Simulation summary

In4AlAs2P3 (Imm2) / SOGGA / volume 25.1 A^3/atom
Sc2Te3 (Fddd), Sb on Te's site, site 32h at 0.12 0.37 0.54 / HSE06 / acceptor ionization energy (0/1−) 0.00 eV / (0/1−) level's depth below the conduction band minimum 0.61 eV
C4H6N4O4 (P-1) / r2SCAN+rVV10 shifted to the HSE06 gap / refractive index n (λ → ∞) 1.73 / high-frequency dielectric constant ε∞ 3.00 / refractive index n (λ = 589 nm) 1.78 / birefringence Δn at long wavelengths 0.501 / birefringence at a wavelength of 589 nm 0.568 / Abbe value 21
Ca3(BO3)2 (R-3c), interstitial O, in the growth that favours it most / r2SCAN with HSE06 band edges / formation energy in the +1 charge state with the Fermi level at the valence band maximum 1.87 eV / formation energy in the 0 charge state with the Fermi level at the valence band maximum 2.63 eV / formation energy in the -1 charge state with the Fermi level at the valence band maximum 5.33 eV / formation energy in the -2 charge state with the Fermi level at the valence band maximum 8.19 eV
Ru2TaZr (Fm-3m) / r²SCAN / unscreened Drude plasma energy 5.26 eV / lowest volume plasmon energy Ep 15.01 eV / fraction of incident sunlight absorbed by an opaque specimen 44 % / daylight transmittance of a 10 nm film 19 % / average interband dielectric loss factor ε″ over the 800–2500 nm band 26
ordered In0.2Al0.8Sb0.2As0.8 (Imm2), (001) plane strained biaxially by +0.5% / TM / calculated electronic band gap 1.03 eV
ordered CuIn0.5Al0.5Se2 (I-42m), CB electrons / r2SCAN+SOC (remark: The undoped crystal's own electrons and holes change the coefficient by 10 μV/K or more up to 10¹⁸ per cm³ at 600 K and up to 10¹⁹ at 900 K, and the second set's often at heavier doping and lower temperature too. Those values hang on the gap, and on giving electrons and holes the same relaxation time. r2SCAN usually makes a gap too narrow. HSE06 gives these bands a gap of 1.14 eV) / maximum PF/τ at room temperature with a Seebeck coefficient of at least 100 μV/K in magnitude 1.1 ×10¹⁰ W/(m K² s) / maximum PF/τ at 600 K with a Seebeck coefficient of at least 100 μV/K in magnitude 3.3 ×10¹⁰ W/(m K² s) / maximum PF/τ at 900 K with a Seebeck coefficient of at least 100 μV/K in magnitude 14 ×10¹⁰ W/(m K² s)
MoGdO5 (P2_1/c) / a test of r2SCAN's magnetic order (no splitting calculated) (remark: not an altermagnet) / HSE06-calculated average altermagnetic (AM) splitting of opposite-spin bands 0.000 eV